Q: What does r²SCAN with hybrid band edges give for a-Tm0.8Al0.2O1.09N0.27 on a GaN substrate (remark: a learned potential made the glass; this method failed a lab check: barrier for electrons; 4f levels left out)?
A: The electron barrier from GaN into Tm0.8Al0.2O1.09N0.27 is 1.401 eV.

Q: What does r²SCAN+rVV10 with HSE06 band edges give for Pm-3m LaPd3(110) on R-3m CaGa2As2(11-20) (remark: this method failed a lab check: a barrier's change between two metals on one substrate)?
A: The n-type Schottky barrier is 0.87 eV and the p-type Schottky barrier is -0.47 eV.

Q: What does r²SCAN with HSE06 band edges give for a PtPb4 contact to Cd2SeTe(001) (remark: this method failed its lab check)?
A: The n-type Schottky barrier is 0.07 eV and the p-type Schottky barrier is 1.02 eV.

Task: estimate the r²SCAN+rVV10 with HSE06 band edges result for Ag(111)/1L MoTe2 (remark: this method failed a lab check: a barrier's change between two contacts, against spectra).
Answer: n-type Schottky barrier 0.431 eV and p-type Schottky barrier 0.945 eV

Task: estimate the r²SCAN+rVV10 with HSE06 band edges result for the cubic Ag(100)/tetragonal GeO2(100) interface (remark: this method failed a lab check: a barrier's change between two metals on one substrate).
Answer: n-type Schottky barrier -0.367 eV and p-type Schottky barrier 4.12 eV

Q: What does r²SCAN+rVV10 with HSE06 band edges give for Cmmm Nb5B6(010) on F-43m GaN(100) (remark: this method failed a lab check: a barrier's change between two metals on one substrate)?
A: The n-type Schottky barrier is 1.06 eV and the p-type Schottky barrier is 1.95 eV.

Q: What does r²SCAN+rVV10 with HSE06 band edges give for the cubic LaTe(100)/monoclinic CaAl4O7(100) interface (remark: this method failed a lab check: a barrier's change between two metals on one substrate)?
A: The n-type Schottky barrier is 0.29 eV and the p-type Schottky barrier is 5.59 eV.

Task: estimate the r²SCAN+rVV10 with HSE06 band edges result for the cubic LiZn(100)/orthorhombic CaNb2O4(100) interface (remark: this method failed a lab check: a barrier's change between two metals on one substrate).
Answer: n-type Schottky barrier 1.62 eV and p-type Schottky barrier 0.47 eV

Task: estimate the r²SCAN+rVV10 with HSE06 band edges result for Cmcm VB(001) on Pbcn CaB2O4(001) (remark: this method failed a lab check: a barrier's change between two metals on one substrate).
Answer: n-type Schottky barrier 3.19 eV and p-type Schottky barrier 4.03 eV

Task: estimate the r²SCAN with HSE06 band edges result for an YZn contact to Si(001) (remark: this method failed its lab check).
Answer: n-type Schottky barrier 0.14 eV and p-type Schottky barrier 0.98 eV

Q: What does r²SCAN with HSE06 band edges give for a V2AlC contact to AlGaN2(0001) (remark: this method failed its lab check)?
A: The n-type Schottky barrier is 0.91 eV and the p-type Schottky barrier is 3.27 eV.

Q: What does r²SCAN+rVV10 with HSE06 band edges give for the tetragonal Ta2Ni(211)/SnSe(100) (Pnma) interface (remark: this method failed a lab check: a barrier's change between two metals on one substrate)?
A: The n-type Schottky barrier is 0.07 eV and the p-type Schottky barrier is 0.91 eV.

Q: What does r²SCAN+rVV10 with HSE06 band edges give for the cubic Rh(100)/cubic MgO(100) interface (remark: this method failed a lab check: a barrier's change between two metals on one substrate)?
A: The n-type Schottky barrier is 3.73 eV and the p-type Schottky barrier is 2.97 eV.

Task: estimate the r²SCAN with HSE06 band edges result for a ZrSi2 contact to F-terminated diamond(001) (remark: this method failed its lab check).
Answer: n-type Schottky barrier 0.45 eV and p-type Schottky barrier 4.85 eV

Task: estimate the r²SCAN+rVV10 with HSE06 band edges result for the cubic PrH2(111)/cubic AgCl(111) interface (remark: this method failed a lab check: a barrier's change between two metals on one substrate; 4f levels left out).
Answer: n-type Schottky barrier -0.15 eV and p-type Schottky barrier 2.51 eV

Task: estimate the r²SCAN+rVV10 with HSE06 band edges result for Fm-3m LaTe(100) on P63/mmc BaAgP(10-10) (remark: this method failed a lab check: a barrier's change between two metals on one substrate).
Answer: n-type Schottky barrier 0.406 eV and p-type Schottky barrier 0.329 eV